the tungsten molybdenum selenide W$_7$MoSe$_{16}$ (P$\bar{6}$m2) was studied in r2SCAN+rVV10, where its unit-cell volume equals 496.1 Å³ and its number of formula units Z equals 1.

TeSeO$_4$ (Pmc2$_1$) was studied in r2SCAN+D3(BJ), where its unit cell volume equals 174.4 Å³ and its number of formula units Z equals 2.